hafnium(IV) oxide (HfO2) in #29, aluminum–fluorine defect pair (Al_Hf–F_O) / HSE06 / binding energy (positive if they attract) (Fermi level at mid-gap): 0.59 eV / binding energy (positive if they attract) (between neutral defects): 5.22 eV
α-quartz silicon(IV) oxide, carbon–nitrogen defect pair (C_Si–N_O) / HSE06 (remark: C_Si–N_O(+2) has rearranged away from the named sites) / binding energy (positive if they attract) (Fermi level at the valence band's top): 1.75 eV
cassiterite (tin(IV) oxide), zinc–hydrogen defect pair (Zn_Sn–H_i) / r²SCAN / binding energy (positive if they attract) (Zn_Sn(-1) + H_i(+1) → Zn_Sn–H_i(0)): 1.00 eV / binding energy (positive if they attract) (Zn_Sn(-2) + H_i(+1) → Zn_Sn–H_i(-1)): 1.37 eV
cubic indium monophosphide in #216, oxygen–vacancy defect pair (O_P–v_P) / HSE06 (remark: the host may rearrange around O_P–v_P(+2)) / binding energy (positive if they attract) (O_P(+1) + v_P(+1) → O_P–v_P(+2)): 0.20 eV
alpha-aluminum(III) oxide in #167, gallium–copper defect pair (Ga_Al–Cu_i) / r²SCAN (remark: the host may rearrange around Ga_Al–Cu_i(-1); the host may rearrange around Cu_i(-1)) / binding energy (positive if they attract) (Ga_Al(0) + Cu_i(-1) → Ga_Al–Cu_i(-1)): 1.61 eV
wurtzite gallium mononitride in #186, lithium–fluorine defect pair (Li_Ga–F_i) / HSE06 (remark: Li_Ga–F_i(+1) can rearrange into a lower defect; Li_Ga–F_i can rearrange into a lower defect; F_i can rearrange into a lower defect) / binding energy (positive if they attract) (Li_Ga(0) + F_i(+1) → Li_Ga–F_i(+1)): 2.17 eV
4H-carborundum, pair made of vanadium incorporated on the silicon sublattice and the hydrogen interstitial / HSE06 / binding energy (positive if they attract) (V_Si(+1) + H_i(+1) → V_Si–H_i(+2)): 0.48 eV / binding energy (positive if they attract) (V_Si(0) + H_i(+1) → V_Si–H_i(+1)): 0.89 eV / binding energy (positive if they attract) (V_Si(-1) + H_i(+1) → V_Si–H_i(0)): 1.61 eV / binding energy (positive if they attract) (V_Si(0) + H_i(-1) → V_Si–H_i(-1)): 0.90 eV / binding energy (positive if they attract) (V_Si(-1) + H_i(-1) → V_Si–H_i(-2)): 0.35 eV
β-Ga2O3 in C2/m, N on O's site next to Ti on Ga's site / r²SCAN (remark: N_O–Ti_Ga(+5) may not be converged; the host may rearrange around N_O–Ti_Ga(+5)) / binding energy (positive if they attract) (N_O(+4) + Ti_Ga(+1) → N_O–Ti_Ga(+5)): -1.99 eV
zinc-blende cadmium(II) telluride in #216, arsenic–arsenic defect pair (As_Te–As_Te) / HSE06 (remark: the host may rearrange around As_Te(+1)) / binding energy (positive if they attract) (Fermi level at the valence band's top): 0.77 eV
hafnium(IV) silicate (HfSiO4) in #141, fluorine–vacancy defect pair (F_O–v_O) / PBE0 / binding energy (positive if they attract) (F_O(+1) + v_O(+2) → F_O–v_O(+3)): 0.27 eV / binding energy (positive if they attract) (F_O(+1) + v_O(0) → F_O–v_O(+1)): 0.48 eV
sinoite (disilicon dinitride oxide), aluminum–phosphorus defect pair (Al_Si–P_Si) / r²SCAN / binding energy (positive if they attract) (Al_Si(0) + P_Si(+1) → Al_Si–P_Si(+1)): 0.53 eV / binding energy (positive if they attract) (Al_Si(-1) + P_Si(+1) → Al_Si–P_Si(0)): 1.03 eV / binding energy (positive if they attract) (Al_Si(-1) + P_Si(-1) → Al_Si–P_Si(-2)): -0.38 eV
diamond cubic Si in Fd-3m, C on Si's site next to Sb on Si's site / HSE06 / binding energy (positive if they attract) (Fermi level at the valence band's top): -0.11 eV / binding energy (positive if they attract) (Fermi level at mid-gap): -0.11 eV / binding energy (positive if they attract) (Fermi level at the conduction band's bottom): 0.05 eV / binding energy (positive if they attract) (between neutral defects): 0.02 eV